First-principles data

When C₁₆H₁₃AuCl₄N₂ (Pc, No. 7) is calculated with r2SCAN+rVV10, the n(C 2p) per atom summed over filled states is 2.8, the DOS-weighted average of E − E_VBM over occupied C 2p states is -4.68 eV, the n(Cl 3p) per atom summed over filled states is 5.4 and the DOS-weighted average of E − E_VBM over occupied Cl 3p states is -1.60 eV.
When L21 InHfAu₂ is calculated with r2SCAN, the n(Au 5d) per atom summed over filled states is 9.5, the occupied Au 5d band centre relative to EF is -5.67 eV, the n(Hf 5d) per atom summed over filled states is 3.1, the occupied Hf 5d band centre relative to EF is -3.30 eV, the n(In 5s) per atom summed over filled states is 1.2 and the occupied In 5s band centre relative to EF is -7.01 eV.
We ran r2SCAN on InNa₄SbO₆ (C2, No. 5) and found that its n(Sb 5p) per atom summed over filled states is 1.1, its DOS-weighted average of E − E_VBM over occupied Sb 5p states is -3.64 eV, its n(O 2p) per atom summed over filled states is 5.1 and its DOS-weighted average of E − E_VBM over occupied O 2p states is -1.50 eV.
When Al₂Mg₂EuN₄ (Cm, No. 8) is calculated with r2SCAN, the n(N 2p) per atom summed over filled states is 4.6 and the DOS-weighted average of E − E_VBM over occupied N 2p states is -4.51 eV.
We ran r2SCAN+rVV10 on ZrPbTl₂Te₄ (C2/c, No. 15) and found that its n(Zr 4d) per atom summed over filled states is 2.7, its DOS-weighted average of E − E_VBM over occupied Zr 4d states is -3.05 eV, its n(Te 5s) per atom summed over filled states is 1.7, its DOS-weighted average of E − E_VBM over occupied Te 5s states is -11.48 eV, its n(Te 5p) per atom summed over filled states is 4.4 and its DOS-weighted average of E − E_VBM over occupied Te 5p states is -2.83 eV.
When Fe₆Ba₇S₁₄ (C2/c, No. 15) is calculated with r2SCAN+rVV10, the n(Ba 5p) per atom summed over filled states is 6.0, the DOS-weighted average of E − E_VBM over occupied Ba 5p states is -12.79 eV, the n(Fe 3d) per atom summed over filled states is 6.4, the DOS-weighted average of E − E_VBM over occupied Fe 3d states is -3.25 eV, the n(S 3p) per atom summed over filled states is 5.2 and the DOS-weighted average of E − E_VBM over occupied S 3p states is -2.69 eV.
We ran r2SCAN on CuPd₂Y₄ (R3̄m, No. 166) and found that its n(Y 4d) per atom summed over filled states is 2.0, its occupied Y 4d band centre relative to EF is -1.97 eV, its n(Pd 4d) per atom summed over filled states is 9.2, its occupied Pd 4d band centre relative to EF is -3.62 eV, its n(Cu 3d) per atom summed over filled states is 9.7 and its occupied Cu 3d band centre relative to EF is -3.13 eV.
When Ru₂La₈C (C2/m, No. 12) is calculated with r2SCAN, the n(La 5d) per atom summed over filled states is 2.1, the occupied La 5d band centre relative to EF is -1.45 eV, the n(La 4f) per atom summed over filled states is 0.2, the occupied La 4f band centre relative to EF is -1.45 eV, the n(Ru 4d) per atom summed over filled states is 7.4 and the occupied Ru 4d band centre relative to EF is -2.05 eV.
We ran r2SCAN on Zr₂HfO (Pnna, No. 52) and found that its n(Hf 5d) per atom summed over filled states is 2.8, its occupied Hf 5d band centre relative to EF is -1.82 eV, its n(Zr 4d) per atom summed over filled states is 2.9, its occupied Zr 4d band centre relative to EF is -1.71 eV, its n(O 2p) per atom summed over filled states is 4.8 and its occupied O 2p band centre relative to EF is -7.23 eV.
We ran r2SCAN+U on V₅O₁₂ (P2₁/c, No. 14) and found that its n(V 3d) per atom summed over filled states is 2.9, its DOS-weighted average of E − E_VBM over occupied V 3d states is -4.57 eV, its n(O 2p) per atom summed over filled states is 4.7 and its DOS-weighted average of E − E_VBM over occupied O 2p states is -3.68 eV.
When C15H11Cl2NO4 (P-1) is calculated with r2SCAN+rVV10, the n(N 2p) per atom summed over filled states is 1.8, the DOS-weighted average of E − E_VBM over occupied N 2p states is -8.26 eV, the n(Cl 3p) per atom summed over filled states is 5.1 and the DOS-weighted average of E − E_VBM over occupied Cl 3p states is -2.86 eV.
When ZnNbTi₂N (P4/mmm, No. 123) is calculated with r2SCAN, the n(Ti 3d) per atom summed over filled states is 2.8, the occupied Ti 3d band centre relative to EF is -2.13 eV, the n(Nb 4d) per atom summed over filled states is 4.4, the occupied Nb 4d band centre relative to EF is -2.33 eV, the n(Zn 3d) per atom summed over filled states is 9.9 and the occupied Zn 3d band centre relative to EF is -7.26 eV.